Computed values

## InGaP2 (P3m1, No. 156)
LDA results
unit cell volume: 89.02 Å³
number of formula units Z: 1

## ordered AlTe0.5Se0.5 (P-3m1, No. 164)
r2SCAN+D4 results
unit cell volume (8 atoms): 226.2 Å³

## ordered Cs0.5Rb0.5Sn2Cl2.5Br2.5 (P1, No. 1)
LDA results
unit cell volume (16 atoms): 450.9 Å³

## Ba9SrTi10O30 (P4, No. 75)
r²SCAN results
unit cell volume: 643.5 Å³
number of formula units Z: 1